{"compound": "tetragonal intermetallic Mn2Pt3Ni5", "space_group": "P4/mmm", "method": "DFT-PBEsol", "volume of the conventional unit cell [Å³]": 123.4, "number of formula units Z": 1}
{"compound": "Cd2SSe", "space_group": "P-4m2", "method": "DFT (LDA)", "conventional cell volume [Å³]": 101.3, "number of formula units Z": 1}
{"compound": "chalcopyrite zinc germanium diphosphide", "space_group": "I-42d", "method": "DFT-PBE", "unit cell volume (Z = 4) [Å³]": 328.0}
{"compound": "tetragonal CaZnGeSe4", "space_group": "I-4", "method": "DFT (LDA)", "unit cell volume (14 atoms) [Å³]": 348.3}
{"compound": "orthorhombic intermetallic Ta4TiWMo10", "space_group": "Cmmm", "method": "DFT-PBEsol", "unit cell volume [Å³]": 506.6, "number of atoms in the cell": 32}
{"compound": "tetragonal SbB5As4O20", "space_group": "I-4", "method": "DFT (r2SCAN)", "unit-cell volume [Å³]": 706.8, "number of formula units Z": 2, "volume per atom [Å³]": 11.78}
{"compound": "BiSbTe2I2", "space_group": "Pm", "method": "rVV10", "cell volume [Å³]": 229.0, "number of formula units Z": 1, "volume per atom [Å³]": 38.17}
{"compound": "NbVF6", "space_group": "I4/mmm", "method": "hybrid DFT (HSE06)", "cell volume (Z = 2) [Å³]": 264.5, "volume per atom [Å³]": 16.53}
{"compound": "trigonal H2Sb2HfO6", "space_group": "P-3m1", "method": "MACE-MPA-0+D3(BJ) (machine-learned potential)", "cell volume [Å³]": 163.3, "number of atoms in the cell": 11, "volume per atom [Å³]": 14.84}
{"compound": "hexagonal Ca3Y2As3 (calcium yttrium arsenide)", "space_group": "P63/mcm", "method": "DFT (r2SCAN)", "unit cell volume (16 atoms) [Å³]": 407.2, "volume per atom [Å³]": 25.45}
{"compound": "tetragonal AgNiF4 (silver nickel fluoride)", "space_group": "I41md", "method": "DFT (r2SCAN)", "unit cell volume (Z = 4) [Å³]": 302.9, "volume per atom [Å³]": 12.62}
{"compound": "rhombohedral gadolinium(II) oxide", "space_group": "R3m", "method": "DFT-PBE", "volume of the conventional unit cell (hexagonal axes) [Å³]": 117.0, "number of formula units Z": 3}
{"compound": "TiTa4C5", "space_group": "I4/mmm", "method": "DFT (r2SCAN)", "unit cell volume (20 atoms) [Å³]": 218.8}
{"compound": "Y3BiO6", "space_group": "R-3m", "method": "r2SCAN+rVV10", "unit cell volume (hexagonal axes, Z = 3) [Å³]": 471.3, "volume per atom [Å³]": 15.71}
{"compound": "CaCo4Be2B2", "space_group": "P-4", "method": "DFT (r2SCAN)", "cell volume (18 atoms) [Å³]": 194.4}
{"compound": "Mg3Cr2Tc3O12", "space_group": "R3", "method": "r2SCAN+U", "volume of the unit cell (hexagonal axes) [Å³]": 623.4, "number of atoms in the cell": 60, "volume per atom [Å³]": 10.39}
{"compound": "witherite (barium carbonate)", "method": "optB88-vdW", "unit cell volume (20 atoms) [Å³]": 303.2}
{"compound": "tetragonal Pr2Ti2O5S2", "space_group": "I4/mmm", "method": "hybrid DFT (HSE06)", "conventional cell volume (Z = 2) [Å³]": 346.1}
{"compound": "tetragonal Hf2ZrPbO8 (hafnium zirconium lead oxide)", "space_group": "P-42m", "method": "TPSS", "unit cell volume [Å³]": 137.9, "number of formula units Z": 1}
{"compound": "ilmenite-type magnesium metastannate", "space_group": "R-3", "method": "DFT (LDA)", "cell volume V (hexagonal axes) [Å³]": 331.5, "number of atoms in the cell": 30}
{"compound": "Cu2O2(SO4)", "space_group": "C2/c", "method": "DFT (r2SCAN)", "volume of the conventional unit cell [Å³]": 469.1, "number of atoms in the cell": 36}
{"compound": "trigonal InGaAl2S6 (indium gallium aluminum sulfide)", "space_group": "P-3m1", "method": "SCAN", "unit cell volume (10 atoms) [Å³]": 197.0}
{"compound": "trigonal ZrW3Al2C2 (zirconium tungsten aluminum carbide)", "space_group": "P3m1", "method": "DFT-PBEsol", "unit cell volume [Å³]": 110.9, "number of formula units Z": 1, "volume per atom [Å³]": 13.86}
{"compound": "Sc2AsSb", "space_group": "C2/m", "method": "DFT-PBEsol", "cell volume V [Å³]": 176.0, "number of atoms in the cell": 8}
{"compound": "B2 AlNi", "space_group": "Pm-3m", "method": "DFT-PBEsol", "unit-cell volume (2 atoms) [Å³]": 23.45}
{"compound": "tetragonal intermetallic ScAg4", "space_group": "I4/m", "method": "DFT (r2SCAN)", "volume of the conventional unit cell (10 atoms) [Å³]": 177.5, "volume per atom [Å³]": 17.75}
{"compound": "monoclinic Tl3AsSe2S", "space_group": "Cm", "method": "MACE-MPA-0 (machine-learned potential)", "unit cell volume (14 atoms) [Å³]": 436.3, "volume per atom [Å³]": 31.16}
{"compound": "κ-Zr9Mo4Fe", "method": "DFT (r2SCAN)", "unit cell volume (Z = 2) [Å³]": 564.2}
{"compound": "TlBi2", "space_group": "P6/mmm", "method": "DFT-PBEsol", "conventional cell volume [Å³]": 91.80, "number of atoms in the cell": 3}
{"compound": "inverse Heusler Mn2CoSb", "method": "PET-OMat-S (machine-learned potential)", "unit cell volume [Å³]": 213.3, "number of formula units Z": 4}
{"compound": "triclinic Li4Si3GeO10", "space_group": "P1", "method": "rigid-ion Morse (force field)", "cell volume V [Å³]": 214.9, "number of formula units Z": 1}
{"compound": "AlBSb2", "space_group": "C2/m", "method": "rev-vdW-DF2", "volume of the unit cell [Å³]": 353.5, "number of formula units Z": 4, "volume per atom [Å³]": 22.09}